{"formula": "wolframite indium niobate", "case": "p-type carriers", "xc": "r²SCAN with spin–orbit coupling", "(S²σ/τ)_max at T = 300 K [×10¹⁰ W/(m K² s)]": 21, "(S²σ/τ)_max at T = 600 K [×10¹⁰ W/(m K² s)]": 35, "(S²σ/τ)_max at T = 900 K [×10¹⁰ W/(m K² s)]": 38}
{"formula": "Ni3Cu2Ge2", "sg": "R-3m", "xc": "r2SCAN", "Ni 3d orbital occupancy per atom": 8.9, "centre of gravity of the occupied Ni 3d states with respect to the Fermi energy [eV]": -2.13, "Cu 3d orbital occupancy per atom": 9.7, "centre of gravity of the occupied Cu 3d states with respect to the Fermi energy [eV]": -2.99, "Ge 4s orbital occupancy per atom": 1.5, "centre of gravity of the occupied Ge 4s states with respect to the Fermi energy [eV]": -9.68}
{"formula": "chalcopyrite LiInSe2", "sg": "I-42d", "xc": "r²SCAN+rVV10", "In 5s orbital occupancy per atom": 1.0, "centre of gravity of the occupied In 5s states with respect to the top of the valence band [eV]": -5.48, "In 5p orbital occupancy per atom": 1.6, "Se 4p orbital occupancy per atom": 4.8, "centre of gravity of the occupied Se 4p states with respect to the top of the valence band [eV]": -1.60}
{"formula": "gamma-trititanium pentoxide", "xc": "r²SCAN+U", "Pugh's ratio B/G": 2.20, "longitudinal sound velocity [km s⁻¹]": 8.50, "speed of sound (transverse waves) [km s⁻¹]": 4.52, "mean sound velocity vm [km s⁻¹]": 5.05, "Debye temperature (ΘD) [K]": 678, "κph,min [W/m·K]": 2.0}
{"formula": "Mn4SiO4(TeO3)Cl2", "sg": "P21/m", "xc": "HSE06", "ε∞": 3.58, "optical refractive index": 1.89, "double refraction": 0.092, "normal-incidence reflectivity from ε∞": 0.095, "αel [Å³ per formula unit]": 24.3}
{"formula": "MgWMoN4", "sg": "P2/m, no. 10", "xc": "r2SCAN", "E_f [eV atom⁻¹]": -0.8}
{"formula": "La3BiSn4O14", "sg": "R-3m, no. 166", "xc": "r2SCAN", "Bi quadrupolar coupling magnitude [MHz]": 266, "highest Bi NQR frequency [MHz]": 44.3}
{"formula": "PdAg3Au4", "sg": "I4/mmm, no. 139", "xc": "r2SCAN", "elastic stiffness constant C11 [GPa]": 158, "elastic stiffness constant C12 [GPa]": 121, "elastic stiffness constant C13 [GPa]": 126, "elastic stiffness constant C33 [GPa]": 161, "elastic stiffness constant C44 [GPa]": 44.8, "elastic stiffness constant C66 [GPa]": 38.3}
{"formula": "Bi2O2(SeO4)", "sg": "Ccce", "case": "Cl on O's site, site 8h at 0.25 0 0.01, in equilibrium with the phases into which the crystal would decompose", "xc": "r²SCAN with HSE06 band edges", "formation energy with the Fermi level at midgap [eV]": 2.40}
{"formula": "Nb2CuAl3", "sg": "R-3m", "xc": "r2SCAN", "ρ [g cm⁻³]": 6.06, "formation energy with respect to competing phases [meV per atom]": -77, "energy of cohesion [eV atom⁻¹]": 5.08, "electronic density of states at the Fermi level N(EF) [per eV per atom]": 0.10}
{"formula": "(11-20) NaLuPo2 surface", "sg": "R-3m, no. 166", "case": "8.8-Å-thick slab", "xc": "optPBE-vdW", "surface ionization energy [eV]": 4.8}
{"formula": "LuCrO4", "sg": "I4122, no. 98", "xc": "r²SCAN+U", "electron DOS effective mass [mₑ]": 6.0, "effective conduction band density of states (300 K) [per cm³]": 3.6e+20, "separation between the lowest conduction band and the next one of the same spin [eV]": 0.28, "energy offset to the CBM of the other spin channel [eV]": 0.66, "effective mass of a hole (m*h) [mₑ]": 5.4, "DOS effective mass m*_DOS (holes) [mₑ]": 9.4}
{"formula": "RbLiMoO4", "sg": "P31c", "xc": "r2SCAN", "remark": "doubtful", "directionally averaged hole effective mass (harmonic mean) [mₑ]": 3.716}
{"formula": "K3NbS4", "sg": "Pnma", "xc": "r²SCAN and r²SCAN+rVV10", "ωLO,max [1/cm]": 472}
{"formula": "CaAg2F8", "sg": "I422, no. 97", "xc": "r2SCAN", "cV(298 K) [J/g·K]": 0.568}
{"formula": "WPtRhCo", "sg": "Ama2, no. 40", "case": "m/n superlattice, m = 1, n = 1", "xc": "HISS", "magnetic moment [μB/atom]": 0.4}